Y$_{2}$PdSn$_{3}$ (space group No. 8) by r2SCAN => ρλ product along the least favorable axis 27.4 ×10⁻¹⁶ Ω m²
La$_{2}$Ni$_{5}$Ir$_{5}$ (space group No. 47) by r2SCAN => ρλ product along the least favorable axis 16.2 ×10⁻¹⁶ Ω m²
LaY$_{4}$Pd$_{5}$ (space group No. 123) by r2SCAN => ρλ product along the least favorable axis 20.2 ×10⁻¹⁶ Ω m²
Zr6VRu5 (space group Immm) by r2SCAN => ρλ product along the least favorable axis 25.8 ×10⁻¹⁶ Ω m²
LaPt2GaSi (space group P4/nmm) by r2SCAN => ρλ product along the least favorable axis 63.2 ×10⁻¹⁶ Ω m²
TaFeCoPt (space group Pmmm) by r2SCAN => ρλ product along the least favorable axis 19.1 ×10⁻¹⁶ Ω m², current spin polarisation P -58 %
ScMn$_{2}$Al (space group No. 99) by r2SCAN => ρλ product along the least favorable axis 426 ×10⁻¹⁶ Ω m²
ZrPt$_{7}$Si$_{2}$ (space group No. 139) by r2SCAN => ρλ product along the least favorable axis 23.8 ×10⁻¹⁶ Ω m²
PdTi$_{3}$Se$_{6}$ (space group No. 148) by r2SCAN => ρλ product along the least favorable axis 45.9 ×10⁻¹⁶ Ω m²
La$_{5}$IrAu$_{2}$N (space group No. 36) by r2SCAN => ρλ product along the least favorable axis 55.1 ×10⁻¹⁶ Ω m²
Mg2ZnSn2 (space group Ibam) by r2SCAN => ρλ product along the least favorable axis 20.3 ×10⁻¹⁶ Ω m²
Pa$_{6}$C$_{5}$H (space group No. 12) by r2SCAN => ρλ product along the least favorable axis 12.7 ×10⁻¹⁶ Ω m²
YPt$_{2}$Zn$_{3}$ (space group No. 191) by r2SCAN => ρλ product along the least favorable axis 13.7 ×10⁻¹⁶ Ω m²
LaPt$_{2}$In$_{2}$ (space group No. 139) by r2SCAN => ρλ product along the least favorable axis 15.5 ×10⁻¹⁶ Ω m²
Y$_{5}$BiTe$_{5}$ (space group No. 12) by r2SCAN+rVV10 => ρλ product along the least favorable axis 35.6 ×10⁻¹⁶ Ω m²
Ag$_{7}$BiF$_{12}$ (space group No. 148) by r2SCAN => ρλ product along the least favorable axis 180 ×10⁻¹⁶ Ω m², current spin polarisation P -100 %
Pd3S (space group Cmcm) by r2SCAN => ρλ product along the least favorable axis 60.8 ×10⁻¹⁶ Ω m²
Zn$_{5}$Ga$_{3}$ (space group No. 119) by r2SCAN => ρλ product along the least favorable axis 8.45 ×10⁻¹⁶ Ω m²
Rh$_{4}$Pt$_{5}$Zn (space group No. 123) by r2SCAN => ρλ product along the least favorable axis 18.1 ×10⁻¹⁶ Ω m²
LaZn$_{9}$Al$_{2}$ (space group No. 141) by r2SCAN => ρλ product along the least favorable axis 28.3 ×10⁻¹⁶ Ω m²
SrMgPd$_{2}$Ga$_{2}$ (space group No. 164) by r2SCAN => ρλ product along the least favorable axis 29.5 ×10⁻¹⁶ Ω m²
CaAu$_{2}$Zn$_{2}$In (space group No. 164) by r2SCAN => ρλ product along the least favorable axis 17.7 ×10⁻¹⁶ Ω m²
Ba3Pd2Ag4 (space group C2/m) by r2SCAN => ρλ product along the least favorable axis 42.3 ×10⁻¹⁶ Ω m²
Y$_{3}$Pd$_{4}$Sn (space group No. 6) by r2SCAN => ρλ product along the least favorable axis 26.4 ×10⁻¹⁶ Ω m²